In7AgY8O24 (P-1) by r2SCANh -> unit cell volume 1034 Å³, number of atoms in the cell 80
Pt6MgBaO8 (Pm-3) by LDA -> unit cell volume 189.7 Å³, number of formula units Z 1, volume per atom 11.86 Å³
CuKSe (P63/mmc) by OFR2 -> unit cell volume (6 atoms) 140.8 Å³, volume per atom 23.47 Å³
ZnTi2N MAX phase by vdW-DF -> unit cell volume 108.8 Å³, number of atoms in the cell 8
AlIn4P3SbAs (P1) by PET-MAD-S 1.6 (machine-learned potential) -> unit cell volume 267.5 Å³, number of formula units Z 1
ZnCd2MgSe4 (Cm) by GGA-PBEsol -> unit cell volume 418.3 Å³, number of formula units Z 2
HfScMg (I4mm) by GGA-PBEsol -> unit cell volume 133.3 Å³, number of formula units Z 2
ZnMg3O4 (I4/mmm) by r2SCAN+rVV10 -> unit cell volume 149.4 Å³, number of formula units Z 2
TiAg2BeS4 (I-42m) by PBEsol+U -> unit cell volume 314.7 Å³, number of atoms in the cell 16
Ir2P (Fm-3m) by GGA-PBEsol -> unit cell volume 170.0 Å³, number of formula units Z 4
CuO (P63/mmc) by PBE+D3(BJ) -> unit cell volume (Z = 6) 151.2 Å³, volume per atom 12.60 Å³
NaCl-type LaP by GGA-PBEsol -> unit cell volume 213.2 Å³, number of atoms in the cell 8